First-principles data

* orthorhombic TaW5 in Cmmm, no. 65, uniaxial [001] strain of -3.6%, laterally clamped: r2SCAN+D3(BJ) density of states within about 0.2 eV of the Fermi energy 0.332 states/eV per atom, energy relative to the unstrained structure 34.73 meV per atom, uniaxial stress (tension positive) -20.20 GPa